Calculations on migration of the copper interstitial in β-Ga2O3 (q=+1) with CCSD(T) embedded in RPA+ (remark: this method missed its lab check) yield a migration barrier along [0 1 0] of 0.13 eV.
Calculations on migration of the nitrogen interstitial in hexagonal La2O3 (q=-3) with r²SCAN yield an energy barrier for migration within the (0 0 1) plane of 1.14 eV.
With r²SCAN on a learned potential's paths, we obtain for tantalum vacancy migration in Ta1 W1 (space group Fd-3m, cubic) (path: the easiest) an activation barrier for hopping of 1.07 eV.
With HSE, we obtain for C migration by the interstitial mechanism in MgO (rock-salt, charge 0, unpaired electrons: 2) (remark: this method missed its lab check) a migration energy E_m for 3D transport of 3.12 eV.
Calculations on migration of the antimony interstitial in garnet Y3Al5O12 (q=+5) with r²SCAN (remark: In r2SCAN a form with the displaced host atom further from the guest, or the host further rearranged, lies up to 0.6 eV below the lowest compact form) yield a migration barrier for 3D percolation of 2.51 eV.